Calculated properties

Bi(SO4)F (C2/m) was studied in DFT-r2SCAN, where its O 2p orbital occupancy per atom equals 4.9, its occupied O 2p band centre relative to the VBM equals -2.88 eV, its F 2p orbital occupancy per atom equals 5.6 and its occupied F 2p band centre relative to the VBM equals -2.89 eV.

Within DFT-r2SCAN, orthorhombic Sc₂PtSe (Cmcm) is found to have a rigidity modulus of 40.3 GPa, a Young's modulus E of 107 GPa, a Poisson's ratio ν of 0.32, a calculated density of 7.65 g/cm³, a bulk modulus of elasticity of 99.6 GPa and a Ranganathan–Ostoja-Starzewski anisotropy index of 1.3.

Within DFT-r2SCAN, triclinic BaAlSi₅O₂N₇ (P1) (remark: without LO-TO splitting) is found to have a highest Γ-point phonon frequency of 1135 cm⁻¹.

rhombohedral Bi₂MgFeO₆ (R3) was studied in r2SCAN+U, where its average Bader volume of Bi equals 17.0 Å^3, its average Bader volume of Mg equals 4.7 Å^3, its average Bader volume of Fe equals 7.8 Å^3 and its average Bader volume of O equals 13.2 Å^3.

Within DFT-r2SCAN, monoclinic Na₅Tl₂O₅ (C2/m) is found to have an atomic volume of 15 A^3/atom.

AcCuIrO5 (P-1) was studied in DFT-HSE06, where its theoretical smallest valence-to-conduction band separation at the same k-point equals 1.50 eV.

Within DFT-r2SCAN, orthorhombic YCu₂Al₅ (Immm) is found to have a CIE 1976 lightness of 84, an a* of -3, a CIE b* of -2 and a chroma C* of 3.

chalcopyrite ZnSnP₂ was studied in DFT-r2SCAN, where its lattice thermal conductivity along the most conductive direction at 300 K (BTE, r2SCAN) equals 38.88 W/(m·K).

Substitutional Br on the S site (Br_{S}) in orthorhombic GeAsS (Pnna) (in the growth limit that most favours this defect) was studied in r2SCAN+rVV10 with HSE06 band edges (remark: further charges may be stable), where its defect formation energy with E_F halfway between the VBM and CBM equals 1.14 eV.

monoclinic TlBSe₃ (Cc) was studied in r2SCAN shifted to the HSE06 gap, where its n(0) equals 2.67, its high-frequency relative permittivity equals 7.14, its real part of the complex refractive index at 589 nm equals 3.02, its long-wavelength birefringence equals 0.317, its birefringence value (Δn) at λ = 589 nm equals 0.437 and its direct absorption onset at α = 1 μm⁻¹ equals 2.22 eV.

cubic ScMgPt₂ (Fm3̄m) was studied in DFT-r2SCAN, where its Sc 3d orbital occupancy per atom equals 1.9, its E_F-referenced center of mass of the occupied Sc 3d partial DOS equals -3.15 eV, its Pt 5d orbital occupancy per atom equals 9.2 and its E_F-referenced center of mass of the occupied Pt 5d partial DOS equals -3.57 eV.

Within DFT-r2SCAN, orthorhombic YPd₄Cu₆Au₂ (Immm) is found to have a theoretical band-gap energy of 0.0 eV.

the cubic GaSb (110)/rhombohedral BaGeF₆ (011̄2) heterointerface was studied in r2SCAN+rVV10 with HSE06 band edges, where its E_v(GaSb) - E_v(BaGeF₆) equals 6.13 eV and its E_c(GaSb) - E_c(BaGeF₆) equals -1.81 eV.

Within r2SCAN+rVV10, tetragonal Ba₇InBi₂O₂ (I4/mmm) is found to have a barium 5d density of states at the Fermi energy per eV per barium atom of 0.10, an indium 5s density of states at the Fermi energy per eV per indium atom of 0.004, an indium 5p density of states at the Fermi energy per eV per indium atom of 0.58, a bismuth 6s density of states at the Fermi energy per eV per bismuth atom of 0.002, a bismuth 6p density of states at the Fermi energy per eV per bismuth atom of 0.034 and an oxygen 2p density of states at the Fermi energy per eV per oxygen atom of 0.001.

Within r2SCAN+rVV10 with HSE06 band edges, a cubic YSe (100) contact to cubic InSb (100) (remark: this method failed a lab check: a barrier's change between two metals on one substrate) is found to have an n-type SBH of -0.10 eV and a p-type SBH of 0.19 eV.

CsPO2N2H4 (P43212) was studied in DFT-r2SCAN, where its K_0 equals 22 GPa.